DFT results

- TaNiGe (P4/nmm): r²SCAN sizes of spin moments (with spin-orbit coupling, Ni) 0.40 μB
- hexagonal TmH3 (P-3c1): r²SCAN permittivity at 633 nm (ε1) 8.7, permittivity at 633 nm (ε2) 0.16
- C glass (3.4 g/cm3): r²SCAN+rVV10 (remark: a learned potential made the glass; the glass is under strong stress; this method failed its lab check; its conductivities tend to be low) Allen-Feldman thermal conductivity (100 K) 0.480 W/(m K), Allen-Feldman thermal conductivity (150 K) 1.04 W/(m K), Allen-Feldman thermal conductivity (200 K) 1.66 W/(m K), Allen-Feldman thermal conductivity (250 K) 2.25 W/(m K), Allen-Feldman thermal conductivity (400 K) 3.59 W/(m K), Allen-Feldman thermal conductivity (500 K) 4.15 W/(m K)
- Rb2Mg2BiSb (P4mm): r²SCAN+rVV10 shifted to the HSE06 gap refractive index at 589 nm (across c) 3.41, refractive index at 589 nm (along c) 3.35
- Y4Hf3O12 (P-1), interstitial Hf, in the growth that favours it most: r²SCAN with HSE06 band edges (remark: further charges may be stable) formation energy with Fermi level at valence band top (charge +4) -13.46 eV, formation energy with Fermi level at valence band top (charge +3) -9.11 eV, formation energy with Fermi level at valence band top (charge +2) -4.81 eV, formation energy with Fermi level at valence band top (charge +1) 0.00 eV, formation energy with Fermi level at valence band top (charge 0) 5.11 eV, formation energy with Fermi level at valence band top (charge -1) 10.33 eV
- W5N6 (P6_3/mcm): r²SCAN formation energy -0.35 eV/atom
- double perovskite Ba2YSbO6 (Fm-3m), Ba vacancy: r²SCAN with HSE06 band edges (remark: further charges may be stable) zero phonon line (electron capture at charge -1) 4.93 eV, relaxation energy (electron capture at charge -1) 0.99 eV, mean phonon energy (electron capture at charge -1) 51 meV, lower bound on the Huang Rhys factor (electron capture at charge -1) 19.3, classical barrier to nonradiative capture (electron capture at charge -1) 3.94 eV, emission peak if radiative (electron capture at charge -1) 3.94 eV
- CrNiAs (P-62m): r²SCAN states at the Fermi level per eV per atom of its element (Cr 3d) 0.26, states at the Fermi level per eV per atom of its element (Ni 3d) 0.32, states at the Fermi level per eV per atom of its element (As 4s) 0.014, states at the Fermi level per eV per atom of its element (As 4p) 0.15